Computed values

We ran r2SCAN meta-GGA on Li6TlIrO6 (R-3m) and found that its Tl 6s orbital occupancy per atom is 1.7, its DOS-weighted average of E − E_VBM over occupied Tl 6s states is -5.18 eV, its Tl 6p orbital occupancy per atom is 0.8, its DOS-weighted average of E − E_VBM over occupied Tl 6p states is -3.87 eV, its Ir 5d orbital occupancy per atom is 6.4 and its DOS-weighted average of E − E_VBM over occupied Ir 5d states is -4.41 eV.
We ran r2SCAN+U on triclinic Fe8Sr12O27 (P-1, #2) and found that its Fe 3d orbital occupancy per atom is 5.6, its EF-referenced center of mass of the occupied Fe 3d partial DOS is -6.08 eV, its O 2p orbital occupancy per atom is 5.2 and its EF-referenced center of mass of the occupied O 2p partial DOS is -2.64 eV.
When tetragonal Cs2GeI2Br2 (I4/mmm, #139) is calculated with r2SCAN+rVV10, the Cs 5p orbital occupancy per atom is 6.0, the DOS-weighted average of E − E_VBM over occupied Cs 5p states is -8.01 eV, the Ge 4s orbital occupancy per atom is 1.9, the DOS-weighted average of E − E_VBM over occupied Ge 4s states is -6.92 eV, the Ge 4p orbital occupancy per atom is 1.8 and the I 5p orbital occupancy per atom is 5.5.
When RhIrGa2 (P4/mmm) is calculated with r2SCAN meta-GGA, the Rh 4d orbital occupancy per atom is 8.4, the EF-referenced center of mass of the occupied Rh 4d partial DOS is -3.25 eV, the Ir 5d orbital occupancy per atom is 8.1, the EF-referenced center of mass of the occupied Ir 5d partial DOS is -3.66 eV, the Ga 4s orbital occupancy per atom is 1.0 and the EF-referenced center of mass of the occupied Ga 4s partial DOS is -8.54 eV.
When monoclinic Mo2KP3O14 (P2_1, #4) is calculated with r2SCAN meta-GGA, the O 2p orbital occupancy per atom is 4.9 and the DOS-weighted average of E − E_VBM over occupied O 2p states is -2.75 eV.
We ran r2SCAN meta-GGA on orthorhombic AuCu4Pt (Immm, #71) and found that its Pt 5d orbital occupancy per atom is 9.3, its EF-referenced center of mass of the occupied Pt 5d partial DOS is -2.99 eV, its Cu 3d orbital occupancy per atom is 9.8, its EF-referenced center of mass of the occupied Cu 3d partial DOS is -2.56 eV, its Au 5d orbital occupancy per atom is 9.7 and its EF-referenced center of mass of the occupied Au 5d partial DOS is -4.91 eV.
We ran r2SCAN+rVV10 on triclinic C16H19NO2S (P-1, #2) and found that its C 2p orbital occupancy per atom is 2.9, its DOS-weighted average of E − E_VBM over occupied C 2p states is -4.47 eV, its H 1s orbital occupancy per atom is 0.6, its DOS-weighted average of E − E_VBM over occupied H 1s states is -5.05 eV, its O 2p orbital occupancy per atom is 4.8 and its DOS-weighted average of E − E_VBM over occupied O 2p states is -3.81 eV.
We ran r2SCAN meta-GGA on monoclinic SnCoLa4 (C2/m, #12) and found that its La 5d orbital occupancy per atom is 2.3, its EF-referenced center of mass of the occupied La 5d partial DOS is -1.55 eV, its La 4f orbital occupancy per atom is 0.2, its EF-referenced center of mass of the occupied La 4f partial DOS is -1.31 eV, its Co 3d orbital occupancy per atom is 7.9 and its EF-referenced center of mass of the occupied Co 3d partial DOS is -1.96 eV.
When triclinic Sn2TiRbCl8 (P-1, #2) is calculated with r2SCAN+U+rVV10, the Sn 5p orbital occupancy per atom is 1.3, the Cl 3p orbital occupancy per atom is 5.5 and the DOS-weighted average of E − E_VBM over occupied Cl 3p states is -3.14 eV.
We ran r2SCAN meta-GGA on monoclinic Ga3Cu2Hf2 (C2/m, #12) and found that its Hf 5d orbital occupancy per atom is 3.1, its EF-referenced center of mass of the occupied Hf 5d partial DOS is -2.38 eV, its Cu 3d orbital occupancy per atom is 9.6, its EF-referenced center of mass of the occupied Cu 3d partial DOS is -3.85 eV, its Ga 4s orbital occupancy per atom is 1.0 and its EF-referenced center of mass of the occupied Ga 4s partial DOS is -7.40 eV.
When hexagonal Ti4Sc3 (P6_3/m, #176) is calculated with r2SCAN meta-GGA, the Sc 3d orbital occupancy per atom is 1.9, the EF-referenced center of mass of the occupied Sc 3d partial DOS is -1.01 eV, the Ti 3d orbital occupancy per atom is 2.9 and the EF-referenced center of mass of the occupied Ti 3d partial DOS is -0.94 eV.
We ran r2SCAN meta-GGA on Be2SnSiAs4 (I-4) and found that its As 4p orbital occupancy per atom is 3.6 and its DOS-weighted average of E − E_VBM over occupied As 4p states is -3.17 eV.
We ran r2SCAN+rVV10 on triclinic C12H12Cl4N2Pt (P-1, #2) and found that its C 2p orbital occupancy per atom is 2.6, its DOS-weighted average of E − E_VBM over occupied C 2p states is -5.82 eV, its Cl 3p orbital occupancy per atom is 5.5 and its DOS-weighted average of E − E_VBM over occupied Cl 3p states is -2.60 eV.
When orthorhombic Pd2Ni2La3Si4 (Immm, #71) is calculated with r2SCAN meta-GGA, the La 5d orbital occupancy per atom is 2.2, the EF-referenced center of mass of the occupied La 5d partial DOS is -2.39 eV, the La 4f orbital occupancy per atom is 0.2, the EF-referenced center of mass of the occupied La 4f partial DOS is -1.72 eV, the Ni 3d orbital occupancy per atom is 8.9 and the EF-referenced center of mass of the occupied Ni 3d partial DOS is -1.84 eV.
When tetragonal Sn2Zr6O (P4/mnc, #128) is calculated with r2SCAN meta-GGA, the O 2p orbital occupancy per atom is 4.8 and the EF-referenced center of mass of the occupied O 2p partial DOS is -6.98 eV.
When orthorhombic Pd2P (Pnma, #62) is calculated with r2SCAN meta-GGA, the Pd 4d orbital occupancy per atom is 9.1, the EF-referenced center of mass of the occupied Pd 4d partial DOS is -3.78 eV, the P 3p orbital occupancy per atom is 3.5 and the EF-referenced center of mass of the occupied P 3p partial DOS is -5.23 eV.